{"compound": "Hf2BiAs", "space_group": "P63/mmc", "method": "r2SCAN", "elastic constant (C11) [GPa]": 163, "elastic constant (C12) [GPa]": 79.4, "elastic constant (C13) [GPa]": 89.7, "elastic constant (C33) [GPa]": 182, "elastic constant (C44) [GPa]": 101}
{"compound": "La2Zn2N3", "space_group": "C2/m", "method": "r2SCAN", "elastic constant (C44) [GPa]": 74.8, "elastic constant (C55) [GPa]": 84.1, "elastic constant (C66) [GPa]": 82.3, "elastic constant (C15) [GPa]": 2.4, "elastic constant (C25) [GPa]": 1.2, "elastic constant (C35) [GPa]": 7.2}
{"compound": "V4ZnC2S", "space_group": "P-6m2", "method": "r2SCAN", "elastic constant (C11) [GPa]": 352, "elastic constant (C12) [GPa]": 79.2, "elastic constant (C13) [GPa]": 121, "elastic constant (C33) [GPa]": 278, "elastic constant (C44) [GPa]": 127}
{"compound": "Au2InAl", "space_group": "P21/m", "method": "r2SCAN", "elastic constant (C11) [GPa]": 134, "elastic constant (C12) [GPa]": 107, "elastic constant (C13) [GPa]": 66.2, "elastic constant (C22) [GPa]": 151, "elastic constant (C23) [GPa]": 89.4, "elastic constant (C33) [GPa]": 109}
{"compound": "Sc3Ni7P4", "space_group": "C2/m", "method": "r2SCAN", "elastic constant (C11) [GPa]": 300, "elastic constant (C12) [GPa]": 117, "elastic constant (C13) [GPa]": 100, "elastic constant (C22) [GPa]": 292, "elastic constant (C23) [GPa]": 123, "elastic constant (C33) [GPa]": 299}
{"compound": "FeNi3", "space_group": "Pmmn", "method": "r2SCAN", "elastic constant (C11) [GPa]": 396, "elastic constant (C12) [GPa]": 113, "elastic constant (C13) [GPa]": 122, "elastic constant (C22) [GPa]": 347, "elastic constant (C23) [GPa]": 161, "elastic constant (C33) [GPa]": 352}
{"compound": "SrLaNi2As2", "space_group": "P-3m1", "method": "r2SCAN", "elastic constant (C11) [GPa]": 162, "elastic constant (C12) [GPa]": 78.2, "elastic constant (C13) [GPa]": 46.2, "elastic constant (C33) [GPa]": 126, "elastic constant (C44) [GPa]": 41.6, "elastic constant (C14) [GPa]": -5.4}
{"compound": "SrNi6P2", "space_group": "Cmmm", "method": "r2SCAN", "elastic constant (C44) [GPa]": 38.8, "elastic constant (C55) [GPa]": 68.6, "elastic constant (C66) [GPa]": 109}
{"compound": "LaSbO", "space_group": "C2/m", "method": "r2SCAN", "remark": "elastically unstable", "elastic constant (C44) [GPa]": -2.8, "elastic constant (C55) [GPa]": 11.7, "elastic constant (C66) [GPa]": 19.4, "elastic constant (C15) [GPa]": 2.5, "elastic constant (C25) [GPa]": -2.9, "elastic constant (C35) [GPa]": -5.1}
{"compound": "AsTeS2", "space_group": "P1", "method": "r2SCAN+rVV10", "elastic constant (C44) [GPa]": 3.7, "elastic constant (C55) [GPa]": 6.7, "elastic constant (C66) [GPa]": 2.9, "elastic constant (C14) [GPa]": 0.8, "elastic constant (C15) [GPa]": 0.7, "elastic constant (C16) [GPa]": -1.5}
{"compound": "Pt3AuB", "space_group": "R-3m", "method": "r2SCAN", "elastic constant (C11) [GPa]": 325, "elastic constant (C12) [GPa]": 201, "elastic constant (C13) [GPa]": 137, "elastic constant (C33) [GPa]": 330, "elastic constant (C44) [GPa]": 24.4, "elastic constant (C14) [GPa]": -3.6}
{"compound": "C18H18Cl2F4N2Pd", "space_group": "P-1", "method": "r2SCAN+rVV10", "elastic constant (C44) [GPa]": 7.2, "elastic constant (C55) [GPa]": 7.4, "elastic constant (C66) [GPa]": 2.9, "elastic constant (C14) [GPa]": 0.4, "elastic constant (C15) [GPa]": 2.2, "elastic constant (C16) [GPa]": -2.2}
{"compound": "GeTeSe", "space_group": "P1", "method": "r2SCAN+rVV10", "elastic constant (C45) [GPa]": 0.0, "elastic constant (C46) [GPa]": 0.4, "elastic constant (C56) [GPa]": -2.7}
{"compound": "CaZn3F8", "space_group": "Cm", "method": "r2SCAN", "elastic constant (C11) [GPa]": 111, "elastic constant (C12) [GPa]": 66.7, "elastic constant (C13) [GPa]": 48.3, "elastic constant (C22) [GPa]": 146, "elastic constant (C23) [GPa]": 53.8, "elastic constant (C33) [GPa]": 143}
{"compound": "Ti5NbFe4", "space_group": "P4/mmm", "method": "r2SCAN", "elastic constant (C11) [GPa]": 376, "elastic constant (C12) [GPa]": 90.3, "elastic constant (C13) [GPa]": 112, "elastic constant (C33) [GPa]": 305, "elastic constant (C44) [GPa]": 85.3, "elastic constant (C66) [GPa]": 62.0}
{"compound": "Rb2AgVSe4", "space_group": "Fddd", "method": "r2SCAN+rVV10", "elastic constant (C44) [GPa]": 3.9, "elastic constant (C55) [GPa]": 5.4, "elastic constant (C66) [GPa]": 13.1}
{"compound": "AgCrF6", "space_group": "P-1", "method": "r2SCAN+U+rVV10", "elastic constant (C24) [GPa]": 7.4, "elastic constant (C25) [GPa]": -13.6, "elastic constant (C26) [GPa]": -1.7, "elastic constant (C34) [GPa]": -12.3, "elastic constant (C35) [GPa]": 7.6, "elastic constant (C36) [GPa]": -2.3}
{"compound": "Ba5OS4", "space_group": "I4", "method": "r2SCAN+rVV10 and r2SCAN", "elastic constant (C11) [GPa]": 94.3, "elastic constant (C12) [GPa]": 27.8, "elastic constant (C13) [GPa]": 18.5, "elastic constant (C33) [GPa]": 92.0, "elastic constant (C44) [GPa]": 18.6, "elastic constant (C66) [GPa]": 28.4}
{"compound": "Ca3TeO6", "space_group": "R-3", "method": "r2SCAN", "elastic constant (C15) [GPa]": 7.5}
{"compound": "Sr2Si2Se5", "space_group": "P21/c", "method": "r2SCAN+rVV10", "elastic constant (C11) [GPa]": 63.2, "elastic constant (C12) [GPa]": 22.4, "elastic constant (C13) [GPa]": 26.9, "elastic constant (C22) [GPa]": 75.5, "elastic constant (C23) [GPa]": 22.3, "elastic constant (C33) [GPa]": 59.0}
{"compound": "La6Se5", "space_group": "C2/m", "method": "r2SCAN+rVV10", "elastic constant (C44) [GPa]": 45.6, "elastic constant (C55) [GPa]": 48.6, "elastic constant (C66) [GPa]": 31.8, "elastic constant (C15) [GPa]": -21.2, "elastic constant (C25) [GPa]": 20.5, "elastic constant (C35) [GPa]": -0.5}
{"compound": "La3BiS6", "space_group": "R-3", "method": "r2SCAN+rVV10", "elastic constant (C11) [GPa]": 89.0, "elastic constant (C12) [GPa]": 43.7, "elastic constant (C13) [GPa]": 53.2, "elastic constant (C33) [GPa]": 75.5, "elastic constant (C44) [GPa]": 16.6, "elastic constant (C14) [GPa]": -1.2}
{"compound": "Hf3Nb3Sn2", "space_group": "R32", "method": "r2SCAN", "elastic constant (C11) [GPa]": 167, "elastic constant (C12) [GPa]": 115, "elastic constant (C13) [GPa]": 133, "elastic constant (C33) [GPa]": 137, "elastic constant (C44) [GPa]": 53.5, "elastic constant (C14) [GPa]": 33.8}
{"compound": "C12H26N2O10", "space_group": "P-1", "method": "r2SCAN+rVV10", "elastic constant (C24) [GPa]": 3.9, "elastic constant (C25) [GPa]": -3.8, "elastic constant (C26) [GPa]": -6.4, "elastic constant (C34) [GPa]": 11.2, "elastic constant (C35) [GPa]": -7.4, "elastic constant (C36) [GPa]": -8.0}